CGaMoTa (space group P3̄m1, No. 164)
functional: DFT (r2SCAN)
imaginary part of the interband dielectric function at 0.5 eV: 47
imaginary part of the interband dielectric function at 0.75 eV: 33
imaginary part of the interband dielectric function at 1 eV: 27
imaginary part of the interband dielectric function at 1.25 eV: 33
imaginary part of the interband dielectric function at 1.5 eV: 25
imaginary part of the interband dielectric function at 2 eV: 15